Simulation summary

norsethite barium magnesium carbonate (R-3c, No. 167); r²SCAN; total magnetic moment 0.00 μB per formula unit
chromium monosilicide (P213, No. 198); BLYP; net magnetic moment 0.57 μB/formula unit
LiMnBiF6 (P321, No. 150); r²SCAN (remark: another spin order may be lower); net magnetic moment 5.00 μB per formula unit
Cr4AlSnC2 (P-6m2, No. 187); PBE+D2 (remark: another spin order may be lower); net moment per formula unit 1.00 μB
LaAc3Al4O12 (P4/mmm, No. 123); HSE06; total spin moment 0.00 μB/formula unit
Cs2PbHgTe4 (I-42m, No. 121); r2SCAN+rVV10; total spin moment 0.00 μB per formula unit
Ca3RhGa3 (C2/m, No. 12); r²SCAN; net moment 0.00 μB/formula unit
Ba2ZrS4 (I4/mmm); HSE06; magnetic moment 0.00 μB per formula unit
potassium hexaboride (Pm-3m, No. 221); r²SCAN; net moment per formula unit 0.00 μB
Eu5Pb2P6 (Pbam, No. 55); PBE+U (remark: another spin order may be lower); total magnetic moment 34.85 μB/formula unit
MnWV4 (I-4m2, No. 119); AM05 (remark: another spin order may be lower); total spin moment per formula unit 1.72 μB
CaBi2Te4 (R-3m, No. 166); r²SCAN; total magnetization per formula unit 0.00 μB
PaTe3 (Cmcm, No. 63); rev-vdW-DF2; total magnetization per formula unit 0.00 μB
chalcopyrite magnesium silicon arsenide; GGA-PBE; net magnetisation 0.00 μB per formula unit
Ba2CrSbO6 (R3m, No. 160); r²SCAN; total magnetization per formula unit 0.00 μB
rock-salt europium telluride (Fm-3m, No. 225); GGA-PBEsol; magnetic moment 7.0 μB/formula unit